When the 237Np Mössbauer spectrum of CsKNpF<sub>6</sub> (P-31c, No. 163) is calculated with r2SCAN meta-GGA, the isomer shift (IS) at the Np site relative to NpAl<sub>2</sub> is -6 mm/s.

When the 237Np Mössbauer spectrum of Na<sub>3</sub>NpGe<sub>2</sub>Te<sub>6</sub> (C2/m, No. 12) is calculated with r²SCAN+rVV10, the isomer shift (IS) at the Np site relative to NpAl<sub>2</sub> is 1 mm/s.

We ran r2SCAN meta-GGA on the 237Np Mössbauer spectrum of Np3P4 (I-43d) and found that its isomer shift (IS) at the Np site relative to NpAl<sub>2</sub> is 0.00 mm/s.